Calculated properties

At the r2SCAN level, trigonal YScUO6 (No. 163) shows a m_e* (DOS) of 47 m0, a conduction-band effective DOS at 300 K of 8.1e+21 cm⁻³, an energy separation between the two lowest conduction bands of 0.00 eV, a m_h of 2.3 m0, a valence-band density-of-states effective mass of 2.4 m0 and an effective density of states for holes at T = 300 K of 9.2e+19 cm⁻³.
According to r2SCAN+D3(BJ), Ca4AsSbO (I4mm) (-0.8% biaxial strain in the (100) plane) has an elastic strain energy of 1.197 meV/atom and an average in-plane stress (σ_xx + σ_yy)/2 (tensile > 0) of -1.026 GPa.